Calculated properties

rSCAN predicts that TiAuAl in P-6m2 has a conventional cell volume (3 atoms) of 49.51 Å³. HISS gives Cd3SSe2 in Cm a conventional cell volume (12 atoms) of 327.6 Å³.